Computed values

PET-OMat-S (machine-learned potential) run on wurtzite InP (space group P63mc) finished: conventional cell volume = 105.8 Å³, number of atoms in the cell = 4
r2SCAN meta-GGA run on ScAl2Ge2 (space group P-3m1) finished: conventional cell volume (5 atoms) = 95.80 Å³
GGA-PBEsol run on SnAu2 (space group P4/nmm, No. 129) finished: conventional cell volume (Z = 2) = 120.3 Å³, volume per atom = 20.04 Å³
DFT-LDA run on Li5AsO5 (space group C2/m, No. 12) finished: conventional cell volume (Z = 2) = 188.6 Å³, volume per atom = 8.574 Å³
GGA-PBEsol run on AlCuTi2 (space group P4/mmm, No. 123) finished: conventional cell volume (8 atoms) = 118.0 Å³
GGA-PBE run on Hg3K2Ge2Te8 (space group C2, No. 5) finished: conventional cell volume (Z = 2) = 1167 Å³
MACE-MPA-0 (machine-learned potential) run on Cu2ClI (space group R-3m, No. 166) finished: conventional cell volume (hexagonal axes) = 244.0 Å³, number of atoms in the cell = 12, volume per atom = 20.34 Å³
SevenNet-l3i5 (machine-learned potential) run on CuNi (space group P-6m2, No. 187) finished: conventional cell volume (2 atoms) = 22.48 Å³, volume per atom = 11.24 Å³
GGA-PBE run on Ga4FeCa (space group Pmma, No. 51) finished: conventional cell volume = 214.2 Å³, number of formula units Z = 2, volume per atom = 17.85 Å³
r²SCAN+rVV10 run on Co3ScB2 (space group P6/mmm, No. 191) finished: conventional cell volume = 59.76 Å³, number of formula units Z = 1
MACE-MPA-0 (machine-learned potential) run on Al3Fe6ZrHf2 (space group Immm, No. 71) finished: conventional cell volume (24 atoms) = 331.6 Å³
PET-OMat-S (machine-learned potential) run on Ni5FeP (space group P4/mmm, No. 123) finished: conventional cell volume (Z = 1) = 80.00 Å³
MS-B86bl run on GaAlY6N2 (space group Fm-3m, No. 225) finished: conventional cell volume (40 atoms) = 868.7 Å³
GFN1-xTB (tight binding) run on Ge3Si (space group P-6m2, No. 187) finished: conventional cell volume = 189.7 Å³, number of atoms in the cell = 8, volume per atom = 23.71 Å³
r²SCAN+SOC run on CdZn4Se4Te (space group R3m) finished: conventional cell volume (hexagonal axes) = 749.2 Å³, number of atoms in the cell = 30
mBEEF run on IrTiSi (space group Pnma, No. 62) finished: conventional cell volume (12 atoms) = 169.9 Å³, volume per atom = 14.16 Å³
WC run on Ga2Pt3La (space group P6/mmm, No. 191) finished: conventional cell volume = 108.9 Å³, number of atoms in the cell = 6, volume per atom = 18.15 Å³
r2SCAN meta-GGA run on Ag2CdGeSeTe3 (space group Cm) finished: conventional cell volume (16 atoms) = 491.1 Å³, volume per atom = 30.69 Å³
r2SCAN meta-GGA run on tetragonal tungsten trioxide (space group P4/ncc, No. 130) finished: conventional cell volume = 216.6 Å³, number of atoms in the cell = 16
GGA-PBEsol run on WMoZr3 (space group Cmcm, No. 63) (remark: doubtful: it relaxed to a cell whose proportions differ from the given one's by over 8%) finished: conventional cell volume (20 atoms) = 379.8 Å³
r2SCAN meta-GGA run on In3GaSe4 (space group Pm-3m) finished: conventional cell volume (8 atoms) = 192.6 Å³
PBEsol+D3(BJ) run on AlBaSr2 (space group P4mm, No. 99) finished: conventional cell volume (4 atoms) = 159.2 Å³
PET-OMAD-S (machine-learned potential) run on RuZrSi (space group P-62m, No. 189) finished: conventional cell volume = 140.0 Å³, number of formula units Z = 3
SevenNet-0 (machine-learned potential) run on CrCaF6 (space group Fm-3m, No. 225) finished: conventional cell volume = 563.0 Å³, number of formula units Z = 4, volume per atom = 17.59 Å³
PET-MAD-S 1.6 (machine-learned potential) run on Zn3Au (space group P63/mmc, No. 194) finished: conventional cell volume (Z = 2) = 118.9 Å³
SevenNet-l3i5 (machine-learned potential) run on AuSrP (space group I-4m2, No. 119) finished: conventional cell volume = 288.1 Å³, number of atoms in the cell = 12
PET-OMat-S (machine-learned potential) run on HgCdSn4Se2Te4 (space group C2, No. 5) finished: conventional cell volume = 719.2 Å³, number of atoms in the cell = 24
BEEF-vdW run on CrB-type calcium monosilicide finished: conventional cell volume = 190.6 Å³, number of atoms in the cell = 8
HSEsol run on IrN2 (space group Pnnm) finished: conventional cell volume = 52.74 Å³, number of formula units Z = 2
HSE06 hybrid DFT run on ZnCdMg2Se4 (space group Pmm2, No. 25) finished: conventional cell volume (8 atoms) = 208.6 Å³
r²SCAN+D3(BJ) run on ZrSn2S4Se2 (space group C2/m) finished: conventional cell volume (18 atoms) = 432.9 Å³
PET-OMat-S (machine-learned potential) run on Sn2Mn3VC2 (space group P3m1, No. 156) finished: conventional cell volume (8 atoms) = 103.3 Å³, volume per atom = 12.91 Å³